Calculations on amorphous Si81Al19 oxide with r2SCAN+rVV10 (remark: a learned potential made the glass; this method failed its lab check; its conductivities tend to be low) yield a harmonic Allen-Feldman heat conductivity at 300 K of 0.939 W m-1 K-1 and a coefficient of thermal diffusivity at 300 K of 0.549 mm²/s.
Calculations on non-crystalline La20.1Ta13Ba2.1O64.8 with r2SCAN+rVV10 (remark: a learned potential made the glass; this method failed its lab check; its conductivities tend to be low) yield a harmonic Allen-Feldman heat conductivity at 300 K of 0.674 W m-1 K-1 and a coefficient of thermal diffusivity at 300 K of 0.311 mm²/s.
With r2SCAN+rVV10, we obtain for non-crystalline Ga27.2In12.8O60 (remark: a learned potential made the glass; this method failed its lab check; its conductivities tend to be low) a harmonic Allen-Feldman heat conductivity at 300 K of 0.816 W m-1 K-1 and a coefficient of thermal diffusivity at 300 K of 0.321 mm²/s.
Calculations on non-crystalline germanium-tellurium-selenium (32 at.% Ge, 29 at.% Te and 39 at.% Se) with r2SCAN+rVV10 (remark: a learned potential made the glass; this method failed its lab check; its conductivities tend to be low) yield a harmonic Allen-Feldman heat conductivity at 300 K of 0.136 W m-1 K-1 and a coefficient of thermal diffusivity at 300 K of 0.111 mm²/s.